compound	space group	method	remark	result
chalcopyrite Ga₀.₅Al₀.₅N	-	DFT (r2SCAN)	-	density 4.75 g/cm³; energy above competing phases 14 meV/atom; cohesive energy 5.13 eV/atom
Y₂₄La₇SrO₄₈	P-1, No. 2	hybrid DFT (HSE06)	-	density 5.25 g/cm³; energy above competing phases 46 meV/atom
ZnGeAsP	Cc	DFT (r2SCAN)	-	density 4.79 g/cm³; energy above competing phases 3 meV/atom; cohesive energy 3.16 eV/atom
Al₃Ca	P6₃/mmc, No. 194	r2SCAN+rVV10	-	density 2.42 g/cm³; energy above competing phases 75 meV/atom; cohesive energy 3.56 eV/atom; states at Fermi level 0.48 per eV per atom
amorphous Ge33As17Te50	-	r2SCAN+rVV10	a learned potential made the glass	density 5.289 g/cm³; Young's modulus 24.372 GPa; mean coordination 2.850; mean bond length 2.631 Å; formation energy 0.066 eV/atom
IrY₂O₅	P-1, No. 2	DFT (r2SCAN)	-	density 7.33 g/cm³; energy above competing phases 81 meV/atom; cohesive energy 6.41 eV/atom
amorphous bismuth tellurium oxide (Te/(Bi+Te) = 0.4)	-	r2SCAN+rVV10	a learned potential made the glass	density 7.394 g/cm³; Young's modulus 41.974 GPa; mean coordination of the cations 4.959; mean bond length 2.219 Å; formation energy -1.247 eV/atom
In₂Pd₂Sr	I4/mmm, No. 139	DFT (r2SCAN)	-	density 7.47 g/cm³